Calculated properties

rSCAN gives NbTeS (space group P2/m) (remark: doubtful: it includes the strain energy of another functional's geometry) an excess enthalpy over a mechanical mixture of P-3m1 NbTe2 and P-3m1 NbS2 of -8.019 meV atom⁻¹.